Computed values

[r²SCAN+U] Ba3NiRu2O9 [P6_3/mmc]: phonon entropy S_ph(50 K) = 28 J/(mol K), phonon entropy S_ph(100 K) = 100 J/(mol K), phonon entropy S_ph(200 K) = 240 J/(mol K), phonon entropy S_ph(298 K) = 352 J/(mol K), phonon entropy S_ph(600 K) = 585 J/(mol K), phonon entropy S_ph(1000 K) = 770 J/(mol K)
[r²SCAN] Cr2NiRh5 [I4/mmm]: energy above the ground-state hull = 31 meV atom⁻¹, cohesive energy (E_coh) = 4.96 eV atom⁻¹, DOS at the Fermi level = 1.10 per eV per atom, Sommerfeld parameter γ from the bare DOS at E_F = 20.64 mJ/(mol K²), mass density = 10.6 g/cm^3
[r²SCAN+U] Co2InSnO6 [R3]: heat capacity at constant volume (50 K) = 21 J/(mol K), heat capacity at constant volume (100 K) = 67 J/(mol K), heat capacity at constant volume (200 K) = 145 J/(mol K), heat capacity at constant volume (298 K) = 188 J/(mol K), heat capacity at constant volume (600 K) = 231 J/(mol K), heat capacity at constant volume (1000 K) = 242 J/(mol K)
[r²SCAN] Ca3Mg4 [I4/mmm]: energy above the ground-state hull = 67 meV atom⁻¹, cohesive energy (E_coh) = 1.92 eV atom⁻¹, DOS at the Fermi level = 0.53 per eV per atom, Sommerfeld parameter γ from the bare DOS at E_F = 8.75 mJ/(mol K²), mass density = 1.71 g/cm^3